DFT results

Crystal; Space group; Theory; Result
Ba3 In2 Sb4; Pnnm; r2SCAN+rVV10 shifted to the HSE06 gap; "long-wavelength refractive index 3.48; optical dielectric constant 12.1; refractive index at a wavelength of 589 nm 4.07; double refraction at long wavelengths 0.285; birefringence (λ = 589 nm) 0.410; photon energy at which the direct absorption coefficient reaches 1 μm⁻¹ 0.62 eV"
Cu2 Li1 S4 Sb1; I-42m; r2SCAN shifted to the HSE06 gap; "long-wavelength refractive index 2.89; optical dielectric constant 8.36; refractive index at a wavelength of 589 nm 3.15; double refraction at long wavelengths 0.232; birefringence (λ = 589 nm) 0.797; photon energy at which the direct absorption coefficient reaches 1 μm⁻¹ 1.27 eV"
Al1 Li2 O4 Rh1; C2/m; r2SCAN shifted to the HSE06 gap; "long-wavelength refractive index 2.04; optical dielectric constant 4.15; refractive index at a wavelength of 589 nm 2.09; double refraction at long wavelengths 0.193; birefringence (λ = 589 nm) 0.218; constringence 27"
F12 K2 Ni3 Pd1; R-3m; r2SCAN+U shifted to the HSE06 gap; "long-wavelength refractive index 1.68; optical dielectric constant 2.81; refractive index at a wavelength of 589 nm 1.87; double refraction at long wavelengths 0.087; birefringence (λ = 589 nm) 0.193; photon energy at which the direct absorption coefficient reaches 1 μm⁻¹ 2.06 eV"
Dy1 Na2 S4 Tm1; P2/m; r2SCAN shifted to the HSE06 gap; "long-wavelength refractive index 2.21; optical dielectric constant 4.90; refractive index at a wavelength of 589 nm 2.31; double refraction at long wavelengths 0.113; birefringence (λ = 589 nm) 0.140; constringence 16"
Ac1 Pm2 Rb3 Se6; C2/m; r2SCAN+rVV10 shifted to the HSE06 gap; "long-wavelength refractive index 2.23; optical dielectric constant 4.98; refractive index at a wavelength of 589 nm 2.37; double refraction at long wavelengths 0.109; birefringence (λ = 589 nm) 0.148; constringence 11"